First-principles data

(0 1 0)-oriented ordered W0.6Mo0.4Si2 surface [Fmmm, no. 69], slab thickness = 7.9 Å
functional: PBE
surface energy γ: 2.4 J m-2

(1 0 1)-oriented KNa2CuO2 surface [I4mm, no. 107]
functional: r2SCAN+rVV10
remark: may be polar
surface energy γ: 0.6 J m-2

(1 1 0)-oriented Cs2YbCl4 surface [I4/mmm, no. 139]
functional: r2SCAN+rVV10
remark: may be polar
surface energy γ: 0.5 J m-2

rock-salt InN [Fm-3m], (001) surface, 11.6 Å film
functional: revPBE
remark: doubtful: it includes the strain energy of another functional's geometry
surface energy γ: 0.5 J m-2

NaTl [Pm-3m], (110) surface, 13.6 Å film
functional: PBE
surface energy γ: 0.3 J m-2

(0 0 1)-oriented BaNiGa surface [Pnma, no. 62], spin-unpolarized
functional: r²SCAN
surface energy γ: 0.5 J m-2

ZrNiSi2 [Pmn21], (100) surface, 7.7 Å film
functional: PBE
surface energy γ: 1.3 J m-2

(0 1 1)-oriented NaMgF3 surface [Cmcm, no. 63]
functional: r²SCAN
surface energy γ: 0.7 J m-2

(2 1 0)-oriented Li2PdPb surface [F-43m, no. 216]
functional: r²SCAN
surface energy γ: 0.9 J m-2

rammelsbergite (NiAs2) [Pnnm, no. 58], (1 0 0) surface plane, slab thickness = 9.3 Å
functional: MACE-MPA-0 (machine-learned potential)
surface energy γ: 1.2 J m-2

(10-14)-oriented LiY2Rh3 surface [R-3m, no. 166]
functional: r²SCAN
surface energy γ: 1.5 J m-2

(1 1 1)-oriented AuCu3-type YSn3 surface
functional: r²SCAN
surface energy γ: 0.4 J m-2

(11-20)-oriented ordered Hf0.5Zr0.5C surface [R-3m, no. 166], slab thickness = 9.9 Å
functional: PBE
surface energy γ: 3.4 J m-2

(0 1 0)-oriented TiGeO4 surface [Cmmm, no. 65], slab thickness = 6.5 Å
functional: SevenNet-l3i5 (machine-learned potential)
surface energy γ: 0.6 J m-2

(0 0 1)-oriented pyrite-type SiP2 surface, slab thickness = 5.7 Å
functional: PBEsol
surface energy γ: 0.7 J m-2

rock-salt NaBr [Fm-3m], (110) surface, 8.4 Å film
functional: AM05
surface energy γ: 0.3 J m-2
measured: NaBr (Fm-3m): surface energy 0.178 J/m² ((001) face, extrapolated to 0 K, cleavage or contact angle)

Ta2NbC3 [P-3m1], (10-10) surface, 10.9 Å film
functional: LDA
remark: doubtful: it includes the strain energy of another functional's geometry
surface energy γ: 3.8 J m-2

(0 1 0)-oriented Ru4CoNiAl6 surface [Cmmm, no. 65], slab thickness = 6.2 Å
functional: PBEsol
surface energy γ: 2.5 J m-2

(0 1 0)-oriented beta-ZrSi surface [Cmcm, no. 63], slab thickness = 19.9 Å
functional: MACE-MPA-0 (machine-learned potential)
surface energy γ: 1.9 J m-2

(11-20)-oriented HfTaCN surface [R3m, no. 160], slab thickness = 4.7 Å
functional: rev-vdW-DF2
remark: doubtful: it includes the strain energy of another functional's geometry
surface energy γ: 3.5 J m-2

(0001)-oriented ScMgIn surface [P3m1, no. 156]
functional: r²SCAN
surface energy γ: 0.9 J m-2

(0 1 0)-oriented Ge7C surface [Cm, no. 8], slab thickness = 5.7 Å
functional: PBEsol
surface energy γ: 0.9 J m-2

CsBaPt2 [Pmmn], (001) surface
functional: PBE
surface energy γ: 0.1 J m-2

(1 1 0)-oriented BaCuN surface [I4/mmm, no. 139]
functional: r2SCAN+rVV10
surface energy γ: 0.8 J m-2